First-principles data

[SevenNet-l3i5 (machine-learned potential)] MnFeTe2 (space group P-3m1): unit-cell volume = 84.15 Å³, number of atoms in the cell = 4
[r2SCAN meta-GGA] Ca2H5Ir (space group I4mm, No. 107): conventional cell volume (16 atoms) = 188.0 Å³
[r2SCAN+rVV10] AuHf3 (space group Pm-3n, No. 223): volume of the unit cell = 159.0 Å³, number of formula units Z = 2
[r2SCAN meta-GGA] Sr3Y5Pt8 (space group Pm-3m): volume of the conventional unit cell (16 atoms) = 354.2 Å³, volume per atom = 22.14 Å³
[SCAN] Al4CuW (space group I4/mmm, No. 139): conventional cell volume (12 atoms) = 208.1 Å³, volume per atom = 17.34 Å³
[r2SCAN+rVV10] BiSc2AlTe5 (space group Pm): volume of the conventional unit cell = 1689 Å³, number of formula units Z = 6
[PET-MAD-S 1.6 (machine-learned potential)] CCr4Mo4N7 (space group P3m1, No. 156): volume of the unit cell = 145.9 Å³, number of atoms in the cell = 16
[vdW-DF3-opt2] NiTe4Y5 (space group I4/m, No. 87): unit cell volume (20 atoms) = 550.8 Å³, volume per atom = 27.54 Å³
[RPBE] diamond cubic Sn: conventional cell volume = 305.0 Å³, number of atoms in the cell = 8, volume per atom = 38.13 Å³
[MACE-MPA-0 (machine-learned potential)] BGaMn2 (space group Pmn2_1, No. 31): cell volume (Z = 2) = 90.28 Å³
[revPBE+D3(BJ)] MgO2Zn (space group P4/mmm, No. 123): unit cell volume (4 atoms) = 38.73 Å³
[DFT (PBEsol)] CdCsNaS4Sn (space group I-4, No. 82): unit-cell volume = 450.1 Å³, number of atoms in the cell = 16
[SevenNet-0 (machine-learned potential)] LaMgO4Sc (space group I4mm, No. 107): unit cell volume = 176.8 Å³, number of atoms in the cell = 14
[MACE-MPA-0 (machine-learned potential)] CaOSZn (space group P6_3mc, No. 186): unit-cell volume = 141.5 Å³, number of formula units Z = 2
[PET-OMat-S (machine-learned potential)] C2MoTaW (space group R3m, No. 160): unit cell volume (hexagonal axes) = 182.2 Å³, number of atoms in the cell = 15
[BLYP] Al3Ga (space group C2/m, No. 12): conventional cell volume = 146.9 Å³, number of formula units Z = 2, volume per atom = 18.36 Å³
[r2SCAN meta-GGA] In3La3RhSn2 (space group P-62m, No. 189): volume of the unit cell (Z = 1) = 241.7 Å³
[r2SCAN meta-GGA] CdAs2 (space group I4122): unit cell volume (Z = 4) = 305.2 Å³
[r2SCAN meta-GGA] CuMgO4Pb2 (space group P4/mmm, No. 123): unit cell volume = 128.4 Å³, number of formula units Z = 1
[PBE+D3] PrPt (space group Pnma, No. 62): volume of the conventional unit cell = 192.5 Å³, number of formula units Z = 4, volume per atom = 24.06 Å³
[PET-MAD-S 1.6 (machine-learned potential)] AgCoO2 (space group R-3m): unit-cell volume (hexagonal axes, 12 atoms) = 130.1 Å³
[r2SCAN meta-GGA] AlGaO3 (space group R32): cell volume V (hexagonal axes, Z = 6) = 275.9 Å³, volume per atom = 9.197 Å³
[HSE06 hybrid DFT] AlCoNiTi (space group P4_222, No. 93): unit cell volume = 196.2 Å³, number of formula units Z = 4
[r2SCAN meta-GGA] O6Sn2Ti (space group Pbcn, No. 60): volume of the unit cell = 406.4 Å³, number of atoms in the cell = 36, volume per atom = 11.29 Å³
[r2SCAN meta-GGA] Mg4ScY (space group Immm, No. 71): unit-cell volume = 298.7 Å³, number of formula units Z = 2, volume per atom = 24.89 Å³
[r2SCAN meta-GGA] rutile TiO2 (space group P42/mnm): unit-cell volume (6 atoms) = 62.41 Å³
[PBEsol+D3(BJ)] CsPZn (space group P-6m2, No. 187): unit cell volume (Z = 1) = 78.48 Å³
[PET-OMat-S (machine-learned potential)] B2Fe2Y (space group I4/mmm, No. 139): conventional cell volume (10 atoms) = 122.6 Å³, volume per atom = 12.26 Å³
[SevenNet-0 (machine-learned potential)] SnWO5 (space group Pm): conventional cell volume (7 atoms) = 99.92 Å³
[revPBE+D3] Cs2Ge3MgSe8 (space group P2_12_12_1, No. 19): volume of the conventional unit cell = 1679 Å³, number of atoms in the cell = 56
[r2SCAN meta-GGA] Ba3Cr2S6 (space group R-3m): unit cell volume (hexagonal axes, Z = 3) = 843.8 Å³, volume per atom = 25.57 Å³
[DFT (PBEsol)] Cd3MgS3Te (space group R3m, No. 160): unit cell volume (hexagonal axes, 24 atoms) = 632.4 Å³